* SrAg3As2 (space group C2/m): DFT (r2SCAN) DOS at the Fermi level 0.22 per eV per atom
* LaNi4Sn12 (space group Im-3): DFT (r2SCAN) DOS at the Fermi level 0.40 per eV per atom